formula	space group	case	functional	remark	result	lab value
orthorhombic DyErSe2Br2	Pmm2	-	HSE	4f levels left out	calculated direct band gap 3.16 eV	-
tetragonal Zn8Ga	I4/mmm	-	r²SCAN	-	volume-normalised absorption cross-section of a small spherical particle in water over 400–700 nm 6.8 μm²/μm³; volume-normalised absorption cross-section of a small spherical particle in water over 700–1350 nm 0.30 μm²/μm³	-
monoclinic Fr2AmF7	C2/c	-	r²SCAN	-	electric field gradient V_zz at Fr 10.1 ×10²¹ V/m²; η_Q(Fr) 0.46	-
cubic Nb6CrGa	Pm-3	-	r²SCAN	-	magnetic transition temperature from mean-field theory (MFT) 928 K; T_CW 928 K; magnon bandwidth W 275 meV	-
9R Cu	-	(01-12) face, outermost layer Cu, subsurface Cu	r²SCAN	-	vacuum work function 4.59 eV	Cu (Fm-3m): work function = 4.4 eV (solid, thermionic emission)
hafnon (HfSiO4)	-	N-P pair (N_O–P_Si)	r²SCAN	N_O–P_Si(+5) may not be converged	metastable (5+/4+) defect level above the top of the valence band 0.66 eV	-
tetragonal Pd9Al2Te	P4/mmm	-	r²SCAN	-	resistivity–mean free path product along the worst axis 22.2 ×10⁻¹⁶ Ω m²	-
orthorhombic LaPdAl3	Pnma	-	r²SCAN	-	electric field gradient V_zz at La 9.43 ×10²¹ V/m²; η_Q(La) 0.75; La NQCC (absolute value) 47.0 MHz; La NQR frequency ν_NQR (highest line) 9.47 MHz; electric field gradient V_zz at Pd -1.60 ×10²¹ V/m²; η_Q(Pd) 0.33	-
monoclinic Sr5CaO6	C2/m	(010) face, 16.1 Å thick film	r²SCAN	-	surface ionization energy 3.14 eV	-
tetragonal Ba4Sb2O(001) covered by bcc W(111)	-	-	r2SCAN+rVV10	-	d_min (film–substrate) 2.89 Å; interface dipole barrier 1.81 eV	-
Cu1.25Au0.75O	Pn-3m	random alloy	HSE	-	bandgap calculated with spin–orbit coupling (SOC) 1.43 eV; calculated bowing parameter b of the energy gap 0.49 eV; bowing parameter b (with SOC) 0.32 eV	-
β-PdH	-	-	PBE+D3	-	heat of formation -0.11 eV/atom	-
monoclinic SrHfO3	C2/m	-	r²SCAN	without LO-TO splitting	highest-frequency Γ mode without LO–TO splitting 661 cm⁻¹	-
Ba2TcH7	Cm	+4.5% shear strain between [001] and [010]	HSE	-	calculated bandgap 2.68 eV	-
tetragonal TaNb5Sn2	P4/mmm	-	Eliashberg theory (on r2SCAN's linear response, with PBEsol's spin-orbit correction)	-	r2SCAN electronic specific heat coefficient γ, including any spin-orbit correction 20.14 mJ/(mol K²); anisotropic Migdal–Eliashberg critical temperature T_c (r²SCAN, SOC-corrected where applicable) 0.7 K; dimensionless e-ph coupling constant 0.44; isotropic Eliashberg T_c 0.6 K; defect-free London length λ_L calculated with r2SCAN, including the spin-orbit correction if any 66 nm; coherence length ξ of the defect-free superconductor from r2SCAN, with any correction for spin-orbit interaction 612 nm	-
tetragonal Ca4AsSe2Cl	I4/mmm	-	MACE-MPA-0 (machine-learned potential)	-	VRH shear modulus G 28.54 GPa; isotropic Young's modulus in the Voigt–Reuss–Hill (VRH) scheme 70.44 GPa; elastic stiffness c11 104.4 GPa; elastic stiffness c12 22.20 GPa; elastic stiffness c13 19.15 GPa; elastic stiffness c33 73.63 GPa	-
monoclinic Sr2TaMoO6	P21/c	-	r2SCAN+U shifted to the HSE06 gap	-	index of refraction for b-polarized light (589 nm) 2.39; a-axis refractive index at 589 nm 2.39; RI (λ = 589 nm, ⊥ ab plane) 2.43	-
TlBi2NiO6	R3	-	r2SCAN+U	-	electric field gradient V_zz at Tl 15.3 ×10²¹ V/m²; η_Q(Tl) 0.00; electric field gradient V_zz at Ni -0.165 ×10²¹ V/m²; η_Q(Ni) 0.00; Ni NQCC (absolute value) 0.648 MHz; Ni NQR frequency ν_NQR (highest line) 0.324 MHz	-
rhombohedral Zn5S3Se2	R-3m	-	GGA-PBEsol	-	lowest optical-branch frequency at the BZ center (negative for an imaginary mode) -53.76 cm⁻¹	-
orthorhombic MoO3(100) covered by bcc Mo(110)	-	-	r2SCAN+rVV10	-	d_min (film–substrate) 1.96 Å; interface dipole barrier -1.84 eV	-
TiHfCN	R3m	-	PET-OMat-S (machine-learned potential)	-	heat of formation -1.39 eV/atom	-
triclinic Mg3V5O4(BO3)4	P1	-	r2SCAN+U	-	elastic constant C24 -4.6 GPa; elastic constant C25 1.5 GPa; elastic constant C26 -2.6 GPa; elastic constant C34 8.3 GPa; elastic constant C35 0.8 GPa; elastic constant C36 -3.4 GPa	-
triclinic Tl2UO2(PO4)2	P-1	-	r²SCAN	-	energy above hull (E_hull) 0.0 meV/atom; cohesive energy 5.25 eV/atom; ρ_calc 6.52 g/cc; ΔE_f with SOC -2.248 eV/atom	-
orthorhombic UTcC2	Pnma	-	r2SCAN, at 300 K with vibrations	-	V(300 K) from r2SCAN with phonon contributions 12.42 A^3/atom	-